DFT results

Q: What does optPBE-vdW give for Mg₂HgSe₂Te in Cm, monoclinic?
A: The cell volume V is 366.8 Å³ and the number of atoms in the cell is 12.

Q: What does LAK give for monoclinic germanium phosphide?
A: The cell volume V (24 atoms) is 571.2 Å³.

Task: estimate the GGA-PBEsol result for Co₄Pt₅Cu in P4/mmm, tetragonal.
Answer: cell volume V (10 atoms) 130.0 Å³ and volume per atom 13.00 Å³

Task: estimate the rev-vdW-DF2 result for AlTiGeN in P6̄m2, hexagonal.
Answer: cell volume V 131.5 Å³, number of atoms in the cell 8 and volume per atom 16.44 Å³

Task: estimate the PET-OMat-S (machine-learned potential) result for Sn₂GeSi in P3m1, trigonal.
Answer: cell volume V 115.9 Å³ and number of formula units Z 1

Q: What does r²SCAN give for EuSeO₄ in I4₁/a, tetragonal?
A: The cell volume V is 327.4 Å³ and the number of formula units Z is 4.

Q: What does r²SCAN give for TaV₅Mo₆ in Immm, orthorhombic?
A: The cell volume V is 353.3 Å³ and the number of atoms in the cell is 24.

Task: estimate the MACE-MPA-0 (machine-learned potential) result for Al₄Si in I4/m, tetragonal.
Answer: cell volume V 157.8 Å³, number of atoms in the cell 10 and volume per atom 15.78 Å³

Q: What does r²SCAN give for C15 ZrV2 in Fd-3m?
A: The cell volume V (Z = 8) is 408.5 Å³.

Task: estimate the DFT-LDA result for TiF₂Br₂ in Cmmm, orthorhombic.
Answer: cell volume V (10 atoms) 228.2 Å³

Q: What does r²SCAN give for LaPd₂Si in Cmcm, orthorhombic?
A: The cell volume V is 312.2 Å³ and the number of formula units Z is 4.

Q: What does GGA-PBEsol give for RhAl₃ in Pm3̄m, cubic?
A: The cell volume V is 57.16 Å³, the number of atoms in the cell is 4 and the volume per atom is 14.29 Å³.